{"compound": "L10 CoPt", "space_group": "P4/mmm", "method": "r2SCAN meta-GGA", "cell volume V [Å³]": 26.70, "number of formula units Z": 1, "volume per atom [Å³]": 13.35}
{"compound": "Pt2CuAl", "space_group": "I-4m2", "method": "r2SCAN meta-GGA", "volume of the conventional unit cell [Å³]": 112.1, "number of formula units Z": 2, "volume per atom [Å³]": 14.01}
{"compound": "In2Ga5P6Sb", "space_group": "R3m", "method": "PET-OMAD-S (machine-learned potential)", "unit cell volume (hexagonal axes, 42 atoms) [Å³]": 953.8}
{"compound": "ordered Mg0.25Zn0.75O", "space_group": "P-4m2, no. 115", "method": "vdW-DF2", "unit cell volume [Å³]": 102.9, "number of atoms in the cell": 8}